Computed values

Q: What does the Bethe-Salpeter equation (on r²SCAN's bands) give for RbNaSeO3 (space group P63mc)?
A: The S$_{1}$ exciton binding energy (BSE) is 2.201 eV, the energy offset ΔE of the lowest optically bright exciton from the lowest singlet state is 101 meV, the total oscillator strength per unit volume of the lowest-energy bright exciton is 0.20 per nm³ and the energy of the lowest singlet exciton relative to the lowest triplet is 989.0 meV.

Task: estimate the the Bethe-Salpeter equation (on r²SCAN's bands) result for KPO2F2 (space group Pnma) (gap: G0W0).
Answer: S$_{1}$ exciton binding energy (BSE) 2.007 eV, energy offset ΔE of the lowest optically bright exciton from the lowest singlet state 47 meV, energy spacing from the lowest singlet exciton (S$_{1}$) to the first nondark one 47 meV, total oscillator strength per unit volume of the lowest-energy bright exciton 0.28 per nm³, oscillator strength f of the lowest-energy bright exciton, maximized over light polarization 0.8 per nm³ and energy of the lowest singlet exciton relative to the lowest triplet 347.2 meV